Q: What does HSE06 hybrid DFT give for CsLi2Cl3 [P-4m2]?
A: The unit cell volume is 153.7 Å³ and the number of atoms in the cell is 6.

Task: estimate the SevenNet-l3i5 (machine-learned potential) result for PrSF [P4/nmm].
Answer: unit cell volume (Z = 2) 111.8 Å³

Task: estimate the DFT (PBEsol) result for NiAs-type vanadium phosphide [P63/mmc].
Answer: unit cell volume (Z = 2) 51.46 Å³

Q: What does HSE06 hybrid DFT give for Sc2Y2As2BiSb [Pm]?
A: The volume of the conventional unit cell (Z = 1) is 201.6 Å³.

Q: What does RPBE give for BiCa2ScO6 [P4/mmm]?
A: The cell volume is 148.1 Å³, the number of formula units Z is 1 and the volume per atom is 14.81 Å³.

Task: estimate the HSE06 hybrid DFT result for Ga2AlNSb2 [Imm2].
Answer: volume of the unit cell (Z = 2) 254.0 Å³ and volume per atom 21.16 Å³

Q: What does r²SCAN+rVV10 give for PdY2Te6 [C2/m]?
A: The conventional cell volume is 581.0 Å³ and the number of formula units Z is 2.

Task: estimate the r²SCAN+U result for RbFeSi2O6 [P1].
Answer: unit cell volume 315.0 Å³ and number of formula units Z 2

Task: estimate the BEEF-vdW result for InAg2 [Cmcm].
Answer: volume of the conventional unit cell 245.5 Å³ and number of formula units Z 4

Q: What does SevenNet-0 (machine-learned potential) give for AlIn4Sb3As2 [Imm2]?
A: The cell volume V (20 atoms) is 649.4 Å³.

Q: What does DFT (PBEsol) give for AlIn2Cu3 [P6/mmm]?
A: The unit cell volume is 102.3 Å³ and the number of atoms in the cell is 6.

Task: estimate the DFT (PBEsol) result for cubic perovskite MoBaO3 [Pm-3m].
Answer: cell volume 64.45 Å³ and number of formula units Z 1